First-principles data

crystal  space group  theory  remark  total magnetic moment [μB per formula unit]
IrTa5Si2  I4/mcm  r2SCAN meta-GGA  -  0.00
SrCsPSe2S2  Pnma  r2SCAN+rVV10  -  0.00
AgNi3As3  Pmmn  r2SCAN+rVV10  -  0.00
MoMnF6  R-3  DFT (PBE)  -  3.00
PtPbBi  F-43m  r2SCAN+rVV10  -  0.00
In2SbP  I-42d  r2SCAN meta-GGA  -  0.00
FeCuK2F6  P4/mmm  DFT (PBEsol)  another spin order may be lower  4.57
CoSn  Pnma  r2SCAN meta-GGA  -  0.00
SrCs3SiS4I  C2/c  r2SCAN meta-GGA  -  0.00
Bi2Ac3  R-3m  optB86b-vdW  -  0.00
MnBi2Te4  R-3m  r2SCAN+D3  D3 may have made this false; in its own antiferromagnetic order  0.00
BeCu2Ge2Si3As8  P-4  HSE06 hybrid DFT  -  0.00